DFT results

r2SCAN + spin-orbit coupling gives n-type conduction in strontium thiocyanate (space group No. 15) a largest ratio of power factor to scattering time at 300 K of 21 ×10¹⁰ W/(m K² s), a largest ratio of power factor to scattering time at 600 K of 31 ×10¹⁰ W/(m K² s) and a largest ratio of power factor to scattering time at 900 K of 38 ×10¹⁰ W/(m K² s).

r2SCAN+rVV10 gives Li$_2$CuPuCl$_8$ (space group No. 2) a cell volume per atom of 22.9 Å³/atom.

vdW-DF-cx predicts that Sr$_2$ZrN$_2$ (space group No. 164) has a sliding barrier ΔE$_{slide}$ of 0.15 meV/Å² and an energy barrier for interlayer sliding at the more resistant gap if two exist of 0.15 meV/Å².

r2SCAN+U+rVV10 gives Ag$_2$CrBr$_6$ (space group No. 2) a m(Ag) of -0.16 μB and a m(Cr) of 2.92 μB.

r²SCAN predicts that Hf$_2$Ni$_2$InBi (space group No. 122) (for T = 300 K) has a phonon frequency below which 50% of the heat is carried for a grain size of 100 nm of 77 cm⁻¹ and a phonon frequency below which 90% of the heat is carried for a grain size of 100 nm of 124 cm⁻¹.

r2SCAN+U+rVV10 gives Rb$_2$CuVBr$_6$ (space group No. 164) an absolute value of eQV_zz/h at the copper nucleus of 30.1 MHz, a highest Cu NQR frequency of 15.0 MHz, a V$_{zz}$ at the V nucleus of 6.32 ×10²¹ V/m², a (V$_{xx}$ − V$_{yy}$)/V$_{zz}$ at the V site of 0.00, an absolute value of eQV_zz/h at the vanadium nucleus of 7.95 MHz and a highest V NQR frequency of 1.70 MHz.

r2SCAN+rVV10 with HSE06 band edges predicts that Al$_\text{Sn}$ in Mg$_2$Sn$_2$As$_3$P (space group No. 5) has an acceptor ionization energy (0/-) of 0.04 eV and an E$_{CBM}$ - E(0/-) of 1.44 eV.

r2SCAN+U gives MnGaTeO$_6$ (space group No. 15) a distance to the convex hull of 80 meV per atom, a density ρ of 6.02 g/cc and an E$_{form}$ (SOC) of -1.631 eV per atom.

r2SCAN+U, by a search for non-collinear orders gives Fe$_3$O$_2$(O$_2$)$_3$ (space group No. 166) a total magnetic moment allowing for noncollinear order of 2.49 μB per formula unit.

r²SCAN gives Ba$_2$Ca$_2$Mg$_{15}$ (space group No. 166) an ε$_1$ at 633 nm of -18 and an imaginary part of the dielectric function at 633 nm of 11.

r²SCAN gives CaPdBi$_2$O$_6$ (space group No. 146) a minimum optical phonon frequency ω$_{min}$ at the Γ point (imaginary modes negative) of 65.81 cm⁻¹, an ε$_∞$ (isotropic average) of 6.755 and a directionally averaged long-wavelength refractive index of 2.599.

PBEsol+DMFT gives CoNiAs (space group F-43m) a max. long-lived d moment (PM state) of 0.203 μB, a largest instantaneous d-shell magnetic moment of 1.428 μB and a quasiparticle mass renormalization of 1.427.

r2SCAN+rVV10 shifted to the HSE06 gap predicts that KThBr$_5$ (space group No. 63) has a RI at 589 nm (along a) of 1.87, an index of refraction along b at a wavelength of 589 nm of 1.93 and a refractive index n$_c$ at 589 nm of 1.89.

BEEF-vdW gives the (001) surface of Mg8AuAl2 (space group Immm) (21.4 Å film) a N(E) within ~0.2 eV of E$_F$ of 0.374 states/eV per atom.

r2SCAN+rVV10 gives gadolinium tantalate (010) [P2/c] covered by zinc sulfide (110) [F-43m] a work of separation of 0.579 J/m^2, a shortest nearest-neighbour distance across the interface of 2.06 Å and an interface dipole potential step ΔV of 0.600 eV.

r²SCAN gives La$_3$Pd$_7$Ge$_4$ (space group No. 12) a ΔE$_f$ of -0.85 eV per atom.